DFT-r2SCAN run on ZnPd9Mn2 (P4/mmm) finished: magnetic moment = 0.00 μB per formula unit
DFT-HSE06 run on L10 PtNi (P4/mmm) finished: magnetic moment = 1.46 μB per formula unit
r²SCAN+rVV10 run on Al2PdCl8 (P21/c) finished: magnetic moment = 0.00 μB per formula unit
r²SCANh run on PtCa8Ge15O40 (P2) finished: magnetic moment = 0.00 μB per formula unit
DFT-r2SCAN run on BaAu2Sn (P63/mmc) finished: magnetic moment = 0.00 μB per formula unit
r²SCAN+U run on FeI3O9 (P63) finished: magnetic moment = 0.00 μB per formula unit
DFT-r2SCAN run on Cr2Mg3F12 (P21/c) finished: magnetic moment = 0.00 μB per formula unit
DFT-r2SCAN run on MoCo3 (P-6m2) (remark: other calculations of this phase find no net moment) finished: magnetic moment = 4.81 μB per formula unit